Computed values

crystal  space group  method  unit-cell volume (Z = 8) [Å³]
Hg<sub>2</sub>GeO<sub>4</sub>  #15  r²SCAN  857.9